1. orthorhombic samarium cobalt germanide SmCoGe₂ (space group No. 63): r2SCAN meta-GGA rms displacement of Ge along the a axis at 298 K 0.093 Å, rms vibrational amplitude of Ge in the b direction at 298 K 0.075 Å, rms displacement of Ge along c at 298 K 0.079 Å
2. orthorhombic SrPdCu intermetallic (space group No. 62), spin-orbit: if heavy: r2SCAN meta-GGA minimum eigenvalue of the electron-phonon resistivity tensor ρe-ph at 300 K 10.78 μΩ·cm, maximum-to-minimum directional resistivity ratio 1.82, Ziman resistivity ρe-ph at T = 77 K (r²SCAN plus SOC correction, if any) 2.50 μΩ·cm, d ln ρe-ph/dT at T = 300 K (r2SCAN, SOC-corrected where applicable) 0.348 % per K, electron transport relaxation time τtr at 300 K (Drude model, r2SCAN, incl. any SOC correction) 22.2 fs, r2SCAN plasma energy including any spin-orbit correction 4.15 eV
3. hexagonal lanthanum vanadium germanide LaVGe₃ (space group No. 194): r2SCAN meta-GGA electric field gradient Vzz at La 0.59 ×10²¹ V/m², EFG asymmetry parameter η at the La site 0.00, unsigned quadrupole coupling constant (QCC) of La 2.92 MHz, frequency of the uppermost La NQR line 0.627 MHz, electric field gradient Vzz at V -0.56 ×10²¹ V/m², EFG asymmetry parameter η at the V site 0.00
4. trigonal copper gallium telluride (space group No. 156): r2SCAN+rVV10 elastic constant C11 81.2 GPa, elastic constant C12 48.0 GPa, elastic constant C13 29.1 GPa, elastic constant C33 116 GPa, elastic constant C44 18.7 GPa, elastic constant C14 -2.4 GPa
5. monoclinic calcium magnesium tantalum nitride CaMgTaN₃ (space group No. 5): PET-MAD-S 1.6 (machine-learned potential) B0 133 GPa
6. trigonal lanthanum copper zinc phosphide LaCuZnP₂ (space group No. 156): r2SCAN meta-GGA rms displacement of P along c at 298 K 0.078 Å, √⟨u_⊥c²⟩ of P at 298 K 0.082 Å
7. tetragonal zirconium copper germanide ZrCu₂Ge₂ (space group No. 139): r2SCAN meta-GGA DOS at the Fermi level 0.31 per eV per atom
8. ZnGa₂O₄(100)/SnSe(010) [Cmcm] junction: r2SCAN+rVV10 shortest distance across the interface 2.11 Å, interface dipole Δ 1.03 eV
9. monoclinic strontium zinc germanide Sr₃Zn₄Ge₂ (space group No. 12): r2SCAN meta-GGA G 30.7 GPa, modulus of elasticity 75.4 GPa, lateral contraction ratio ν 0.23, density 5.03 g cm⁻³, B 43.2 GPa, elastic anisotropy index Aᵁ 1.1
10. monoclinic Bi₆HfO₈(PO₄)₂ (space group No. 5): r2SCAN meta-GGA (remark: signs depend on the cell's orientation) Pockels coefficient r12 0.35 pm/V, Pockels coefficient r63 -0.30 pm/V
11. tetragonal Mg₆PdCu intermetallic (space group No. 139): r2SCAN meta-GGA ρλ product along the least favorable axis 13.5 ×10⁻¹⁶ Ω m²
12. orthorhombic lanthanum iron iridium silicide LaFeIrSi₂ (space group No. 22), F222 ordering: optB88-vdW computed bandgap energy 0.0 eV